{"compound": "L12 Pt3Zr", "system": "+1.5% (001) biaxial strain, out-of-plane dimension fixed", "method": "r2SCAN", "remark": "without LO-TO splitting", "ω_max(Γ) [cm^-1]": 157}
{"compound": "AlB12C2", "space_group": "Cm", "method": "r2SCAN", "remark": "without LO-TO splitting", "ω_max(Γ) [cm^-1]": 1184}